Computed values

crystal  symmetry  method  remark  result
MgAu3  I4/mmm  hybrid DFT (HSE06)  -  unit cell volume 139.2 Å³; number of atoms in the cell 8
B1 RbCl  -  DFT (PBE)  -  unit cell volume 300.2 Å³; number of formula units Z 4
Mo6HfS8  R-3  DFT (r2SCAN)  -  unit cell volume (hexagonal axes, 45 atoms) 781.2 Å³
PtPdAgSi  P4mm  DFT (r2SCAN)  -  unit cell volume (Z = 1) 59.92 Å³
NbHf2ScN4  P2/m  DFT (r2SCAN)  -  unit cell volume (Z = 1) 90.40 Å³
Ta2O5  Pmmn  PET-OMAD-S (machine-learned potential)  doubtful  unit cell volume 192.9 Å³; number of formula units Z 2
SnRuSr2O6  P4/mcc  SevenNet-0 (machine-learned potential)  -  unit cell volume (Z = 2) 265.1 Å³
Cu2Rh6Ca3Ba  R3m  MACE-MPA-0 (machine-learned potential)  -  unit cell volume (hexagonal axes) 671.8 Å³; number of formula units Z 3
Au2Zn4GeSi  P-6m2  SOGGA  -  unit cell volume 131.8 Å³; number of formula units Z 1
CdZnMg4O6  Pm  DFT (PBEsol)  -  unit cell volume 120.7 Å³; number of atoms in the cell 12
Mn2Fe2Co  Cm  MACE-MPA-0 (machine-learned potential)  -  unit cell volume 108.6 Å³; number of atoms in the cell 10; volume per atom 10.86 Å³
Al7Sr2Mg  P-4m2  DFT (LDA)  -  unit cell volume 217.8 Å³; number of formula units Z 1
ZnCdO2  P3m1  DFT (LDA)  -  unit cell volume (4 atoms) 54.04 Å³; volume per atom 13.51 Å³
AlVO3  R32  DFT (PBEsol)  -  unit cell volume (hexagonal axes) 276.2 Å³; number of atoms in the cell 30
PtCoSi2  Pmn2_1  DFT (r2SCAN)  -  unit cell volume (Z = 2) 106.5 Å³
SnCdO2  P4/nmm  DFT (LDA)  -  unit cell volume 151.8 Å³; number of atoms in the cell 8; volume per atom 18.98 Å³
NpTl2CsI8  P-1  r²SCAN+U  -  unit cell volume 538.2 Å³; number of formula units Z 1
wurtzite CdTe  -  BLYP  -  unit cell volume (Z = 2) 153.6 Å³
LaP3O9  C222_1  DFT (r2SCAN)  -  unit cell volume 729.0 Å³; number of formula units Z 4; volume per atom 14.02 Å³
KBrF6  R-3m  DFT (PBEsol)  -  unit cell volume (hexagonal axes) 369.9 Å³; number of formula units Z 3
cubic perovskite NbSrO3  -  DFT (r2SCAN)  -  unit cell volume (Z = 1) 65.86 Å³
V2RuBaO8  P-3  DFT (r2SCAN)  -  unit cell volume (12 atoms) 179.3 Å³
Al3Co4Nb  I4/mmm  r²SCAN+rVV10  -  unit cell volume (Z = 2) 195.2 Å³; volume per atom 12.20 Å³
AuPt2W  P4/mmm  DFT (r2SCAN)  -  unit cell volume (4 atoms) 63.56 Å³
MgYLiSb2  P3m1  DFT (r2SCAN)  -  unit cell volume 132.5 Å³; number of formula units Z 1
Au3ThN  P4/nmm  DFT (r2SCAN)  -  unit cell volume (10 atoms) 195.9 Å³
TiTe2  R3m  DFT (LDA)  -  unit cell volume (hexagonal axes, Z = 3) 226.6 Å³; volume per atom 25.17 Å³
VMgLiO4  I2_12_12_1  DFT (r2SCAN)  -  unit cell volume 333.8 Å³; number of formula units Z 4
Tl3PrTm2Se6  C2/m  r²SCAN+rVV10  -  unit cell volume (Z = 2) 689.5 Å³
Al8Cr4Ho  I4/mmm  DFT (r2SCAN)  -  unit cell volume (26 atoms) 419.4 Å³
SnNiCu2Se4  C2  r²SCAN+rVV10  -  unit cell volume 350.4 Å³; number of formula units Z 2
MoV2Ge6  C222  DFT (PBEsol)  -  unit cell volume 260.0 Å³; number of atoms in the cell 18; volume per atom 14.45 Å³